First-principles data

According to r²SCAN, orthorhombic Ni3B (space group Pnma, orthorhombic) has a Ni-3d N(EF) per eV per Ni atom of 0.72 and a B-2p N(EF) per eV per B atom of 0.19.

At the r²SCAN level, a neutral V vacancy in VSe (space group P63/mmc) (V-rich) shows an E_f of 1.50 eV.

At the Boltzmann equation in r2SCAN level, monoclinic Pb4Sn2NbAsO13 (space group C2, monoclinic) (temperature: 300) shows a mean phonon Γ/ω at 300 K (r2SCAN BTE) of 8.52 %.

According to r²SCAN, hexagonal Y2Pt3Al (space group P6_3/mmc, hexagonal) has a Bader partial charge averaged over Y sites of 1.71 e, a Bader partial charge averaged over Pt sites of -1.68 e and a Bader partial charge averaged over Al sites of 1.62 e.

At the r²SCAN level, a (100)-oriented cubic ordered Mg0.75Hg0.25S surface (space group P-43m, cubic) (terminated by Mg (out of MgHg), with 2 S beneath, from the bulk band edges) shows a surface electron affinity χ of 3.23 eV.

At the r2SCAN+rVV10 with HSE06 band edges level, interstitial I in alpha-TiNI (space group Pmmn) shows a (+1/0) donor level above the valence band of 0.54 eV and a (+1/0) donor level below the conduction band of 0.01 eV.

According to r²SCAN, Nb3W5 (space group Im-3m) has a density of states at the Fermi level with spin-orbit coupling of 0.42 per eV per atom and a cohesive energy Ec including the spin-orbit interaction of 7.17 eV per atom.

At the r²SCAN level, Fe5Al (space group Cmmm) shows a N(EF) of 0.53 per eV per atom.

At the r²SCAN level, CrPd6Al (space group Cmmm) shows a formation energy from the elements of -0.38 eV per atom.

According to HSE06, orthorhombic Al5Sb3Te3 (space group Pmm2, orthorhombic) (+1.5% isotropic strain within the (001) plane) has a V/N of 31.5 Å³ per atom.

At the r²SCAN level, CrNiSi2 (space group P-3m1) shows a formation energy from the elements of -0.18 eV per atom.

At the r2SCAN+rVV10 level, triclinic C4H14B5NO11 (space group P-1, triclinic) shows an electron occupation of the 2p subshell per carbon atom of 2.8, a normalized first moment of the occupied C 2p projected density of states about the VBM of -4.83 eV, an electron occupation of the 1s subshell per hydrogen atom of 0.6, a normalized first moment of the occupied H 1s projected density of states about the VBM of -5.47 eV, an electron occupation of the 2p subshell per boron atom of 1.1 and a normalized first moment of the occupied B 2p projected density of states about the VBM of -5.35 eV.

According to r²SCAN, a (111)-oriented cubic Co2NbGa surface (space group Fm-3m, cubic) (terminated by a half layer of Ga, with Co beneath) has an average surface stress (fxx + fyy)/2 (positive in tension) of 1.5 N/m.

According to r2SCAN+U, monoclinic K2BaPuBr8 (space group P2/m, monoclinic) has a formation energy from the elements of -1.92 eV per atom.

At the r²SCAN level, tetragonal Ba2MgPt4Sb3 (space group P-4m2, tetragonal) shows a plasma frequency ωp of 4.04 eV, a √⟨v_F²⟩ of 5.85 ×10⁵ m/s, a ρλ of 19.3 ×10⁻¹⁶ Ω m², a lowest Drude plasma frequency of 3.50 eV, a Drude plasma energy (maximum over directions) of 4.28 eV and a ρλ along the most favorable axis of 15.8 ×10⁻¹⁶ Ω m².

At the r²SCAN level, monoclinic Sr5Rh2Zn5 (space group C2/m, monoclinic) shows an electric field gradient (EFG) Vzz at rhodium nuclei of 3.64 ×10²¹ V/m² and a ηQ(Rh) of 0.30.